rock-salt SrS [Fm-3m, No. 225] was studied in DFT (PBEsol), where its ΔEf equals -2.19 eV/atom. In the lab, SrS (Fm-3m) shows a formation enthalpy of -472.4 kJ/mol (298 K). Pb6S5Se [C2/m] was studied in DFT (PBEsol), where its ΔEf equals -0.56 eV/atom. La2Pt6GaB [I4mm] was studied in r2SCAN meta-GGA, where its ΔEf equals -0.97 eV/atom. Within optB88-vdW, Sr3GeN3 [R-3] is found to have a ΔEf of -1.10 eV/atom. CsV2S2O [P4/mmm, No. 123] was studied in DFT-LDA (remark: doubtful: it includes the strain energy of another functional's geometry), where its ΔEf equals -1.59 eV/atom. Within r2SCAN meta-GGA, Pb5Zr3Ti2O15 [Cm, No. 8] is found to have a ΔEf of -2.63 eV/atom. Within r2SCAN+U, CoSiO3 orthopyroxene is found to have a ΔEf of -2.38 eV/atom. Within HSE06+D3(BJ), Pt3S2Se4 [P-3m1, No. 164] (remark: doubtful: it relaxed to a cell whose proportions differ from the given one's by over 8%) is found to have a ΔEf of -0.48 eV/atom. K2AsGeH [P2_1/m, No. 11] was studied in r2SCAN+rVV10, where its ΔEf equals -0.41 eV/atom. Within r2SCAN meta-GGA, MnScGaS4 [Pnma, No. 62] is found to have a ΔEf of -1.40 eV/atom. Within DFT (PBEsol), TiCuAu [P6/mmm, No. 191] is found to have a ΔEf of -0.20 eV/atom. AgCNS [Pnnm, No. 58] was studied in WC (remark: doubtful: it includes the strain energy of another functional's geometry), where its ΔEf equals 0.28 eV/atom. Measurements on AgCNS (thiocyanate, C2/c) find a formation enthalpy of 21 kcal/mol, or 0.228 eV/atom (298 K). Ru2CoAl3 [Cmmm, No. 65] was studied in HSE06 hybrid DFT, where its ΔEf equals -0.73 eV/atom. Within DFT-LDA, Mg3SeTe2 [I-4m2, No. 119] is found to have a ΔEf of -0.96 eV/atom. Within r2SCAN+rVV10, BaSn2Bi2 [R-3m, No. 166] is found to have a ΔEf of -0.42 eV/atom. La4MgZn2Al [R-3m] was studied in r2SCAN meta-GGA, where its ΔEf equals -0.27 eV/atom. CaAu4In [Cmmm, No. 65] was studied in r2SCAN meta-GGA, where its ΔEf equals -0.45 eV/atom. Within r2SCAN meta-GGA, Ca3La3Cu16Al7 [R3m] is found to have a ΔEf of -0.25 eV/atom. Within r2SCAN meta-GGA, Ti6MnP2 [P-62m, No. 189] is found to have a ΔEf of -0.75 eV/atom. Na2PbBiCl8 [P2/m, No. 10] was studied in r2SCAN+rVV10, where its ΔEf equals -1.44 eV/atom. Within r2SCAN meta-GGA, Ni5Al3Si2 [Cmcm, No. 63] is found to have a ΔEf of -0.57 eV/atom. Within r2SCAN meta-GGA, perovskite GdGaO3 is found to have a ΔEf of -2.94 eV/atom. MoCoP [P-62m, No. 189] was studied in SOGGA, where its ΔEf equals -0.77 eV/atom. Within r2SCAN meta-GGA, Nb2Ru3Cd [P-3m1, No. 164] is found to have a ΔEf of -0.25 eV/atom.